Simulation summary

compound	space group	functional	result
ScHfAu4Si2	Amm2	SevenNet-l3i5 (machine-learned potential)	unit cell volume 285.0 Å³; number of atoms in the cell 16
ScInAlN3	P2_1/m, no. 11	MACE-MPA-0+D3(BJ) (machine-learned potential)	unit cell volume (12 atoms) 128.7 Å³